Computed values

At the WC level, HfLi₄S₄ [I4̄2m] shows an average electron effective mass of 0.66 mₑ.
According to r²SCAN, NaGaSe₂O₈ [C2/m] has an average electron effective mass of 0.53 mₑ.
At the SCAN level, NbAlCa₂O₆ [C2/m] shows an average electron effective mass of 1.18 mₑ.
According to r2SCAN+rVV10, NdRbGeS₄ [P2₁/m] has an average electron effective mass of 0.90 mₑ.
According to r2SCAN+rVV10, Bi₂MgYbCs₂ [P4̄m2] has an average electron effective mass of 0.43 mₑ.
At the PBEsol level, Be2Zn2Te3Se [Pm] shows an average electron effective mass of 0.34 mₑ.
According to PBEsol, LiNa₂SbS₄ [I4̄] (lattice parameters set to Na₂LiSbSe₄ values) (remark: doubtful) has an average electron effective mass of 0.41 mₑ.
At the r²SCAN level, Zn₂Rb₂O₃ [C2/m] shows an average electron effective mass of 0.33 mₑ.
According to r²SCAN, Ta2O5 [Cm] has an average electron effective mass of 3.40 mₑ.
According to r²SCAN, SnP₄O₁₂ [Pbcn] has an average electron effective mass of 0.82 mₑ.
According to MS1, SnThSe₃ [P2₁/m] has an average electron effective mass of 1.16 mₑ.
At the r2SCAN+rVV10 level, CsYGeCl6 [P312] shows an average electron effective mass of 2.20 mₑ.
At the r²SCAN level, C₃H₅NS₂ [P1̄] (at 1.5 gigapascals) shows an average electron effective mass of 2.53 mₑ.
According to r²SCAN, Ac₂GeF₈ [C2] has an average electron effective mass of 2.30 mₑ.
At the rMGGAC level, LiNaH₄O₂BrI [Pm] shows an average electron effective mass of 0.40 mₑ.
At the r²SCAN level, In₁₀CuAgS₁₆ [P4̄m2] shows an average electron effective mass of 0.14 mₑ.
At the r2SCAN+rVV10 level, C₄H₁₆N₁₀O₆S [P1̄] shows an average electron effective mass of 5.40 mₑ.
According to r2SCAN+U, Ni3VO4(AsO4) [C2/m] has an average electron effective mass of 21.00 mₑ.
According to HISS, AgK₅O₂Se [P4/mmm] (remark: doubtful) has an average electron effective mass of 1.12 mₑ.
According to r²SCAN, Zn₂HgMgSe₄ [I4̄2m] has an average electron effective mass of 0.13 mₑ.
Measurements on SiO2 (amorphous) find an electron mass of 0.5 m_e (film, tunnelling effective mass, thermally grown thin oxide, Fowler-Nordheim tunnelling). At the HSE06 level, SiO₂ (silicon dioxide) [P1] (uniaxial [100] strain of +1%) shows an average electron effective mass of 0.58 mₑ.
According to r2SCAN+rVV10, CuSeO₃ (copper(II) selenite) [P2₁/m] has an average electron effective mass of 3.50 mₑ.